{"compound": "MgZnP4", "space_group": "P41", "method": "the study of doping limits (r2SCAN, against HSE06's band edges)", "EF − EV at the p-type doping limit [eV]": 0.04, "E_CBM − E_pin for n-type doping [eV]": -0.13, "higher of the two doping limits, each measured into the gap from its band edge [eV]": 0.04}
{"compound": "Sb(N3)3", "space_group": "R-3, no. 148", "method": "the study of doping limits (r2SCAN+rVV10, against HSE06's band edges)", "EF − EV at the p-type doping limit [eV]": 2.91}